At the DFT-PBEsol level, BaSrCeFeO6 [F-43m] shows a unit cell volume of 538.5 Å³ and a number of formula units Z of 4. According to DFT-PBE, AuYO2 [P3m1] has a unit-cell volume of 67.04 Å³ and a number of formula units Z of 1.